DFT results

| Formula | Space group | Case | Method | Computed energy gap [eV] | experiment |
|---|---|---|---|---|---|
| CaZn2P2 | P-3m1 | - | HSE06+D3 | 1.5 | - |
| Al2TiI4Br4 | C2/m | - | DFT-HSE06 | 2.9 | - |
| C22H30N4O12Zn3 | P-1 | - | r2SCAN+rVV10 | 2.5 | - |
| Ga3AsSe3 | Cm | - | DFT-HSE06 | 1.3 | Ga2.25As0.75Se2.25 (alloy, sphalerite, F-43m): band gap 1.7 eV (conductivity and Hall vs temperature) |
| Ba2La3Ti3NbO15 | P3c1 | - | DFT-HSE06 | 4.3 | - |
| ScZrW4 | F-43m | -1.5% biaxial strain in the (111) plane | DFT-HSE06 | 0.0 | - |
| Ge5Si | C2221 | - | r2SCANh | 1.2 | - |
| Nb2AlC | R3m | - | SCAN | 0.0 | Nb2AlC (MAX phase, P63/mmc): band gap 0 eV (a metal, no gap) |
| La3Mg2Ga9 | Immm | - | DFT-PBEsol | 0.0 | - |
| SnGeTe4 | - | sheet | vdW-DF-cx | 0.0 | - |
| CaMgSnF6 | P312 | - | DFT-HSE06 | 5.3 | - |
| NbRuSi | P-6m2 | +3% biaxial strain in the (10-10) plane | LDA (VWN) | 0.0 | unstrained NbRuSi (TiFeSi type, oI36, Ima2): band gap 0 eV (a metal, no gap) |
| GaAl4As5 | I-4m2 | on the lattice of GaAl4P5 | DFT-r2SCAN | 1.6 | - |
| Ti2CuAg3 | P-6m2 | +0.75% biaxial strain in the (11-20) plane | HSE03 | 0.0 | - |
| La3CoO7 | Cmcm | - | DFT-r2SCAN | 0.2 | - |
| Nb4Pt (1 0 0) | Fmmm | 6.9 Å film | mBEEF | 0.0 | - |
| Si2BP | P2221 | - | DFT-HSE06 | 0.5 | - |
| CsUZrTe5 | Pmma | - | DFT-HSE06 | 0.0 | - |
| Ba3Mg2Bi2Sb2 | C2/m | - | r2SCAN+rVV10 | 0.0 | - |
| RhPt3In | Cmcm | - | DFT-HSE06 | 0.0 | - |
| Cs2RbPaF8 | I-4m2 | - | DFT-HSE06 | 6.8 | - |
| CsSrCl3 | P4/mbm | - | DFT-HSE06 | 6.6 | - |
| SrCaAg (1 1 0) | C2/m | 4.0 Å film | HISS | 0.0 | - |
| CeHBrCl | P63mc | - | DFT-HSE06 | 4.2 | - |
| SrLaGa4 | I-4m2 | - | r2SCAN+D3(BJ) | 0.0 | - |
| CdO | Fm-3m | on the lattice of CaO | rev-vdW-DF2 | 0.0 | unstrained CdO (Fm-3m): optical gap 2.5 eV (direct) |
| δ-Ni2Al3 | P-3m1 | - | TPSS | 0.0 | - |
| (H3O)2GeF6·2H2O | P21/c | - | r2SCAN+rVV10 | 6.5 | - |
| Mg6AgGa5 | Cmmm | - | DFT-r2SCAN | 0.0 | - |
| LiNbWO6 | R3 | - | DFT-HSE06 | 4.5 | - |
| NaAgTc2O8 | P-3m1 | - | DFT-HSE06 | 3.4 | - |
| MnRhTe | F-43m | - | DFT-r2SCAN | 0.0 | - |